When K2TbNpO6 [Fm-3m] is calculated with hybrid DFT (HSE06) (remark: 4f levels left out), the calculated least direct gap is 3.11 eV, the calculated band gap with spin-orbit coupling is 2.75 eV and the calculated least direct gap with spin-orbit coupling is 2.75 eV.
When TiV3(PO4)6 [R3] is calculated with r2SCAN+U, the calculated least direct gap is 0.73 eV.